r2SCAN+rVV10 run on Pt (platinum), NM calculation finished: ΔH_f = 0.00 eV atom⁻¹